Calculations on YMn2AlZr2N6 (Cm) with DFT-r2SCAN yield a unit-cell volume of 305.0 Å³ and a number of formula units Z of 2.
With r2SCAN+rVV10, we obtain for Ni₂Hf₂GeTe₅ (R-3m, #166) a volume of the unit cell (hexagonal axes) of 1469 Å³ and a number of atoms in the cell of 60.
Calculations on SrCu₂GeSe₄ (P3₂21, #154) with DFT-r2SCAN yield a unit cell volume (24 atoms) of 578.8 Å³ and a volume per atom of 24.12 Å³.
With DFT (LDA), we obtain for GaB₃N₂P₂ (P3m1, #156) a unit cell volume of 106.2 Å³, a number of formula units Z of 1 and a volume per atom of 13.27 Å³.
With r2SCANh, we obtain for HfTaO₄ (hafnium tantalum oxide) (C2/m, #12) a conventional cell volume of 289.7 Å³ and a number of atoms in the cell of 24.
Calculations on Sr₂P (strontium phosphide) (R-3m, #166) with PET-MAD-S 1.6 (machine-learned potential) yield a cell volume V (hexagonal axes, 9 atoms) of 375.3 Å³.
With r2SCAN+rVV10, we obtain for NaIn5S8 (F-43m) a volume of the unit cell (Z = 4) of 1301 Å³.
With r2SCAN+rVV10, we obtain for SrZn₄S₅ (strontium zinc sulfide) (P2₁3, #198) a volume of the unit cell of 830.8 Å³ and a number of formula units Z of 4.
Calculations on Li2HfO3 (C2/m) with DFT-PBEsol yield a conventional cell volume (Z = 4) of 239.6 Å³.
With r2SCANh, we obtain for Na₃Sn₂ClF₆ (R-3c, #167) a volume of the conventional unit cell (hexagonal axes, Z = 6) of 1216 Å³.
Calculations on AuAlSiSe₄ (I-4, #82) with HISS yield a unit-cell volume (14 atoms) of 335.6 Å³.
Calculations on silicon (Si) with DFT (LDA) yield a unit cell volume (8 atoms) of 157.5 Å³.